{"compound": "Ag2BeF4", "space_group": "I-42m, No. 121", "method": "PBEsol", "median optical transition energy [eV]": 8.249}